{"compound": "AlTi₄N₂S", "space_group": "P-6m2", "method": "MACE-MPA-0 (machine-learned potential)", "C44 [GPa]": 123.6, "Poisson's ratio from the Hill-averaged bulk and shear moduli": 0.224, "polycrystalline P-wave velocity [km/s]": 8.366, "transverse wave speed cT in a polycrystalline solid [km/s]": 4.991, "Debye temperature ΘD from the average sound velocity [K]": 705.4}
{"compound": "AgPdSn", "space_group": "F-43m", "system": "on the lattice of AgAuSn", "method": "LDA", "C44 [GPa]": 12.44, "Poisson's ratio from the Hill-averaged bulk and shear moduli": 0.427, "polycrystalline P-wave velocity [km/s]": 3.216, "transverse wave speed cT in a polycrystalline solid [km/s]": 1.149, "Debye temperature ΘD from the average sound velocity [K]": 140.1}
{"compound": "AuK₄RbAs₂", "space_group": "R-3m", "method": "MACE-MPA-0+D3(BJ) (machine-learned potential)", "C44 [GPa]": 2.56, "Poisson's ratio from the Hill-averaged bulk and shear moduli": 0.358}
{"compound": "TlAg₂BSe₄", "space_group": "I-4", "method": "PET-OMAD-S (machine-learned potential)", "C44 [GPa]": 21.73, "Poisson's ratio from the Hill-averaged bulk and shear moduli": 0.368, "polycrystalline P-wave velocity [km/s]": 3.551, "transverse wave speed cT in a polycrystalline solid [km/s]": 1.624, "Debye temperature ΘD from the average sound velocity [K]": 190.8}
{"compound": "RuCrTi₂N₄", "space_group": "P-6m2", "method": "SevenNet-l3i5 (machine-learned potential)", "C44 [GPa]": 16.79, "Poisson's ratio from the Hill-averaged bulk and shear moduli": 0.398}
{"compound": "NiPtMo₂", "space_group": "P4/mmm", "method": "PBEsol", "C44 [GPa]": 178.9, "orientationally averaged unscreened plasma frequency [eV]": 5.902, "unscreened plasma energy in the basal plane [eV]": 6.039, "Drude plasma energy ħω_p along the c axis [eV]": 5.616, "ρ0λ averaged over transport directions [10⁻¹⁶ Ω m²]": 7.353, "resistivity–mean free path product in the basal plane [10⁻¹⁶ Ω m²]": 7.202}
{"compound": "MnAg3Zn4", "space_group": "P4/mmm", "method": "MACE-MPA-0 (machine-learned potential)", "C44 [GPa]": 47.88, "Poisson's ratio from the Hill-averaged bulk and shear moduli": 0.344, "polycrystalline P-wave velocity [km/s]": 3.749, "transverse wave speed cT in a polycrystalline solid [km/s]": 1.829, "Debye temperature ΘD from the average sound velocity [K]": 245.4}
{"compound": "Ti₂ZrLuP₂", "space_group": "I4mm", "method": "PET-OMat-S (machine-learned potential)", "C44 [GPa]": 88.11, "Poisson's ratio from the Hill-averaged bulk and shear moduli": 0.236, "polycrystalline P-wave velocity [km/s]": 5.828, "transverse wave speed cT in a polycrystalline solid [km/s]": 3.425, "Debye temperature ΘD from the average sound velocity [K]": 438.3}